Calculated properties

r2SCAN shifted to the HSE06 gap run on orthorhombic CrH2Li3O2 [#65] finished: onset of direct absorption at 1 per μm = 4.60 eV, computed onset above band gap = 0.37 eV, onset of direct absorption at 10 per μm = 5.00 eV, direct absorption at 589 nm = 0.00 per μm, efficiency of an ideal solar cell 0.5 μm thick by direct absorption = 0.0 %
r2SCAN+rVV10 shifted to the HSE06 gap run on trigonal mercury(II) bromide [#164] finished: onset of direct absorption at 1 per μm = 3.11 eV, computed onset above band gap = 0.47 eV, onset of direct absorption at 10 per μm = 3.57 eV, direct absorption at 589 nm = 0.00 per μm, efficiency of an ideal solar cell 0.5 μm thick by direct absorption = 3.7 %
r2SCAN+rVV10 shifted to the HSE06 gap run on C7H5FO2 [P21/c] finished: onset of direct absorption at 1 per μm = 4.49 eV, computed onset above band gap = 0.12 eV, onset of direct absorption at 10 per μm = 4.51 eV, direct absorption at 589 nm = 0.00 per μm, efficiency of an ideal solar cell 0.5 μm thick by direct absorption = 0.0 %
r2SCAN shifted to the HSE06 gap run on monoclinic Ag2B2O6Zr [#12] finished: onset of direct absorption at 1 per μm = 3.88 eV, computed onset above band gap = 0.92 eV, onset of direct absorption at 10 per μm = 5.46 eV, direct absorption at 589 nm = 0.00 per μm, efficiency of an ideal solar cell 0.5 μm thick by direct absorption = 0.5 %
r2SCAN shifted to the HSE06 gap run on monoclinic H2Mg3Mo2O10 [#14] finished: onset of direct absorption at 1 per μm = 5.67 eV, computed onset above band gap = 0.02 eV, onset of direct absorption at 10 per μm = 5.78 eV, direct absorption at 589 nm = 0.00 per μm, efficiency of an ideal solar cell 0.5 μm thick by direct absorption = 0.0 %
r2SCAN shifted to the HSE06 gap run on monoclinic lutetium pyrosilicate [#12] finished: onset of direct absorption at 1 per μm = 7.09 eV, computed onset above band gap = 0.55 eV, onset of direct absorption at 10 per μm = 7.98 eV, direct absorption at 589 nm = 0.00 per μm, efficiency of an ideal solar cell 0.5 μm thick by direct absorption = 0.0 %
r2SCAN shifted to the HSE06 gap run on tetragonal Cs3F6Pd [#128] finished: onset of direct absorption at 1 per μm = 3.05 eV, computed onset above band gap = 0.14 eV, onset of direct absorption at 10 per μm = 3.45 eV, direct absorption at 589 nm = 0.00 per μm, efficiency of an ideal solar cell 0.5 μm thick by direct absorption = 1.5 %
r2SCAN+rVV10 shifted to the HSE06 gap run on triclinic C10H12MnO4P [#2] finished: onset of direct absorption at 1 per μm = 4.76 eV, computed onset above band gap = 0.36 eV, onset of direct absorption at 10 per μm = 4.81 eV, direct absorption at 589 nm = 0.00 per μm, efficiency of an ideal solar cell 0.5 μm thick by direct absorption = 0.0 %
r2SCAN shifted to the HSE06 gap run on LiAlSi2O6 [C2/c] finished: onset of direct absorption at 1 per μm = 7.89 eV, computed onset above band gap = 0.35 eV, onset of direct absorption at 10 per μm = 8.85 eV, direct absorption at 589 nm = 0.00 per μm, efficiency of an ideal solar cell 0.5 μm thick by direct absorption = 0.0 %
r2SCAN+rVV10 shifted to the HSE06 gap run on C13H15NO4 [P-1] finished: onset of direct absorption at 1 per μm = 3.90 eV, computed onset above band gap = 0.09 eV, onset of direct absorption at 10 per μm = 3.95 eV, direct absorption at 589 nm = 0.00 per μm, efficiency of an ideal solar cell 0.5 μm thick by direct absorption = 0.1 %
r2SCAN+rVV10 shifted to the HSE06 gap run on triclinic C18H12Lu2O14 [#2] finished: onset of direct absorption at 1 per μm = 4.37 eV, computed onset above band gap = 0.05 eV, onset of direct absorption at 10 per μm = 4.74 eV, direct absorption at 589 nm = 0.00 per μm, efficiency of an ideal solar cell 0.5 μm thick by direct absorption = 0.0 %
r2SCAN shifted to the HSE06 gap with spin–orbit coupling run on Fr3IBr2 [P-3m1] finished: onset of direct absorption at 1 per μm = 4.40 eV, computed onset above band gap = 0.15 eV, onset of direct absorption at 10 per μm = 5.41 eV, direct absorption at 589 nm = 0.00 per μm, efficiency of an ideal solar cell 0.5 μm thick by direct absorption = 0.0 %
r2SCAN shifted to the HSE06 gap with spin–orbit coupling run on Bi(NO3)3 [P21/c] finished: onset of direct absorption at 1 per μm = 4.79 eV, computed onset above band gap = 0.02 eV, onset of direct absorption at 10 per μm = 4.90 eV, direct absorption at 589 nm = 0.00 per μm, efficiency of an ideal solar cell 0.5 μm thick by direct absorption = 0.0 %
r2SCAN+rVV10 shifted to the HSE06 gap run on monoclinic C13H8F2O [#15] finished: onset of direct absorption at 1 per μm = 4.15 eV, computed onset above band gap = 0.10 eV, onset of direct absorption at 10 per μm = 4.63 eV, direct absorption at 589 nm = 0.00 per μm, efficiency of an ideal solar cell 0.5 μm thick by direct absorption = 0.0 %
r2SCAN shifted to the HSE06 gap run on orthorhombic indium oxyfluoride [#57] finished: onset of direct absorption at 1 per μm = 3.49 eV, computed onset above band gap = 0.72 eV, onset of direct absorption at 10 per μm = 4.55 eV, direct absorption at 589 nm = 0.00 per μm, efficiency of an ideal solar cell 0.5 μm thick by direct absorption = 1.2 %
r2SCAN+rVV10 shifted to the HSE06 gap run on C2H2CdClN3 [C2/c] finished: onset of direct absorption at 1 per μm = 5.65 eV, computed onset above band gap = 0.62 eV, onset of direct absorption at 10 per μm = 5.84 eV, direct absorption at 589 nm = 0.00 per μm, efficiency of an ideal solar cell 0.5 μm thick by direct absorption = 0.0 %
r2SCAN+rVV10 shifted to the HSE06 gap run on PuOCl [R-3m] finished: onset of direct absorption at 1 per μm = 3.04 eV, computed onset above band gap = 0.05 eV, onset of direct absorption at 10 per μm = 3.04 eV, direct absorption at 589 nm = 0.00 per μm, efficiency of an ideal solar cell 0.5 μm thick by direct absorption = 4.1 %
r2SCAN shifted to the HSE06 gap run on triclinic CsKO3Si [#2] finished: onset of direct absorption at 1 per μm = 6.66 eV, computed onset above band gap = 1.04 eV, onset of direct absorption at 10 per μm = 7.24 eV, direct absorption at 589 nm = 0.00 per μm, efficiency of an ideal solar cell 0.5 μm thick by direct absorption = 0.0 %
r2SCAN shifted to the HSE06 gap run on rhombohedral Al2B2O7Sr [#167] finished: onset of direct absorption at 1 per μm = 6.78 eV, computed onset above band gap = 0.35 eV, onset of direct absorption at 10 per μm = 8.32 eV, direct absorption at 589 nm = 0.00 per μm, efficiency of an ideal solar cell 0.5 μm thick by direct absorption = 0.0 %
r2SCAN+U shifted to the HSE06 gap run on trigonal CoF9Pb2Rb3 [#164] finished: onset of direct absorption at 1 per μm = 5.23 eV, computed onset above band gap = 0.38 eV, onset of direct absorption at 10 per μm = 5.63 eV, direct absorption at 589 nm = 0.00 per μm, efficiency of an ideal solar cell 0.5 μm thick by direct absorption = 0.0 %
r2SCAN+rVV10 shifted to the HSE06 gap run on orthorhombic BBa3PS7 [#62] finished: onset of direct absorption at 1 per μm = 3.69 eV, computed onset above band gap = 0.44 eV, onset of direct absorption at 10 per μm = 4.41 eV, direct absorption at 589 nm = 0.00 per μm, efficiency of an ideal solar cell 0.5 μm thick by direct absorption = 0.9 %
r2SCAN+rVV10 shifted to the HSE06 gap run on triclinic C6H16Cl4N2O4Pd [#2] finished: onset of direct absorption at 1 per μm = 3.72 eV, computed onset above band gap = 0.16 eV, onset of direct absorption at 10 per μm = 4.93 eV, direct absorption at 589 nm = 0.00 per μm, efficiency of an ideal solar cell 0.5 μm thick by direct absorption = 0.4 %
r2SCAN+rVV10 shifted to the HSE06 gap run on tetragonal thallous fluoride [#129] finished: onset of direct absorption at 1 per μm = 3.85 eV, computed onset above band gap = 0.24 eV, onset of direct absorption at 10 per μm = 3.96 eV, direct absorption at 589 nm = 0.00 per μm, efficiency of an ideal solar cell 0.5 μm thick by direct absorption = 0.2 %
r2SCAN+rVV10 shifted to the HSE06 gap run on orthorhombic Br2ClInPb [#63] finished: onset of direct absorption at 1 per μm = 3.04 eV, computed onset above band gap = 0.24 eV, onset of direct absorption at 10 per μm = 3.55 eV, direct absorption at 589 nm = 0.00 per μm, efficiency of an ideal solar cell 0.5 μm thick by direct absorption = 5.0 %
r2SCAN shifted to the HSE06 gap run on orthorhombic AgF4Y [#62] finished: onset of direct absorption at 1 per μm = 5.21 eV, computed onset above band gap = 0.82 eV, onset of direct absorption at 10 per μm = 7.35 eV, direct absorption at 589 nm = 0.00 per μm, efficiency of an ideal solar cell 0.5 μm thick by direct absorption = 0.0 %
r2SCAN+rVV10 shifted to the HSE06 gap run on rhombohedral Ca3Cl8Sn [#166] finished: onset of direct absorption at 1 per μm = 4.69 eV, computed onset above band gap = 0.30 eV, onset of direct absorption at 10 per μm = 4.70 eV, direct absorption at 589 nm = 0.00 per μm, efficiency of an ideal solar cell 0.5 μm thick by direct absorption = 0.0 %
r2SCAN shifted to the HSE06 gap run on N-niobia finished: onset of direct absorption at 1 per μm = 4.20 eV, computed onset above band gap = 1.15 eV, onset of direct absorption at 10 per μm = 4.57 eV, direct absorption at 589 nm = 0.00 per μm, efficiency of an ideal solar cell 0.5 μm thick by direct absorption = 0.1 %
r2SCAN+rVV10 shifted to the HSE06 gap run on monoclinic BaHgI2O2Pb [#8] finished: onset of direct absorption at 1 per μm = 3.46 eV, computed onset above band gap = 0.06 eV, onset of direct absorption at 10 per μm = 3.82 eV, direct absorption at 589 nm = 0.00 per μm, efficiency of an ideal solar cell 0.5 μm thick by direct absorption = 1.3 %
r2SCAN shifted to the HSE06 gap run on monoclinic Ba2O17P6 [#14] finished: onset of direct absorption at 1 per μm = 7.87 eV, computed onset above band gap = 0.79 eV, onset of direct absorption at 10 per μm = 8.80 eV, direct absorption at 589 nm = 0.00 per μm, efficiency of an ideal solar cell 0.5 μm thick by direct absorption = 0.0 %
r2SCAN+rVV10 shifted to the HSE06 gap run on triclinic C9H18N4O2 [#2] finished: onset of direct absorption at 1 per μm = 5.58 eV, computed onset above band gap = 0.08 eV, onset of direct absorption at 10 per μm = 6.39 eV, direct absorption at 589 nm = 0.00 per μm, efficiency of an ideal solar cell 0.5 μm thick by direct absorption = 0.0 %
r2SCAN shifted to the HSE06 gap run on monoclinic BeEuF6Rb [#11] finished: onset of direct absorption at 1 per μm = 6.21 eV, computed onset above band gap = 0.81 eV, onset of direct absorption at 10 per μm = 6.85 eV, direct absorption at 589 nm = 0.00 per μm, efficiency of an ideal solar cell 0.5 μm thick by direct absorption = 0.0 %
r2SCAN+rVV10 shifted to the HSE06 gap run on monoclinic CaI2N2 [#12] finished: onset of direct absorption at 1 per μm = 5.57 eV, computed onset above band gap = 0.68 eV, onset of direct absorption at 10 per μm = 5.60 eV, direct absorption at 589 nm = 0.00 per μm, efficiency of an ideal solar cell 0.5 μm thick by direct absorption = 0.0 %